First-principles data

Sr3RhN3 (P63/m, No. 176) by CHGNet 0.3.0 (machine-learned potential) -> unit cell volume 274.3 Å³, number of formula units Z 2
In3Al7Sb10 (Cm) by r2SCAN+rVV10 -> unit cell volume 1226 Å³, number of formula units Z 2
Pd4Se (P-421c, No. 114) by hybrid DFT (HSE06) -> unit cell volume (10 atoms) 156.8 Å³
MgAlB4 (Immm) by PBEsol+D3 -> unit cell volume 104.5 Å³, number of atoms in the cell 12
InAl5Sb6 (P3m1, No. 156) by MACE-MPA-0+D3(BJ) (machine-learned potential) -> unit cell volume (Z = 1) 357.5 Å³
La4Ni3Ru (Pmm2, No. 25) by DFT (r2SCAN) -> unit cell volume 182.6 Å³, number of formula units Z 1
ordered Zr0.5Ti0.5V2Mo3 (C2/m, No. 12) by SevenNet-0 (machine-learned potential) -> unit cell volume 373.0 Å³, number of atoms in the cell 24
Sc4AsSe3 (Cmmm) by DFT (r2SCAN) -> unit cell volume 329.1 Å³, number of atoms in the cell 16
TaNb2C3 (P4/nmm, No. 129) by r2SCAN+SOC -> unit cell volume (Z = 2) 134.4 Å³
Ti3Ru (Immm, No. 71) by r2SCAN+D3(BJ)+SOC -> unit cell volume 122.9 Å³, number of formula units Z 2
Sc5Co4Cu (P4/mmm) by PET-OMat-S (machine-learned potential) -> unit cell volume (10 atoms) 156.2 Å³
Li2Fe3Ni9Si4P3 (P-6, No. 174) by DFT (r2SCAN) -> unit cell volume (21 atoms) 249.3 Å³
TaAl2 (I41/amd) by DFT (r2SCAN) -> unit cell volume 382.3 Å³, number of formula units Z 8
α-Zr (P63/mmc) by DFT (r2SCAN) -> unit cell volume (2 atoms) 47.03 Å³
Hg3S2Se (Imm2, No. 44) by PET-OMat-S (machine-learned potential) -> unit cell volume 338.5 Å³, number of formula units Z 2
La3SnN (P63/mmc, No. 194) by r2SCAN+rVV10 -> unit cell volume (Z = 2) 265.1 Å³, volume per atom 26.51 Å³
Ga2Ge2Te7 (C2/m) by DFT (r2SCAN) -> unit cell volume (22 atoms) 838.1 Å³
RaB4S7 (Pmn21) by DFT (r2SCAN) -> unit cell volume (24 atoms) 411.8 Å³
Ca2Al2In (Immm, No. 71) by HSEsol -> unit cell volume 255.1 Å³, number of atoms in the cell 10, volume per atom 25.51 Å³
ScYAl2O6 (P-3m1) by SevenNet-l3i5 (machine-learned potential) -> unit cell volume (Z = 1) 113.1 Å³
Ag3AsS4 (Pmn21, No. 31) by PET-OMat-S (machine-learned potential) -> unit cell volume 371.6 Å³, number of formula units Z 2, volume per atom 23.23 Å³
PtIrBr7 (Fddd) by r2SCAN+rVV10 -> unit cell volume (Z = 16) 3889 Å³, volume per atom 27.01 Å³
In2Ga2AlP5 (I-4m2) by DFT (r2SCAN) -> unit cell volume (20 atoms) 447.7 Å³
Co3O4 (I-4, No. 82) by r2SCAN+U+rVV10 -> unit cell volume 181.9 Å³, number of formula units Z 2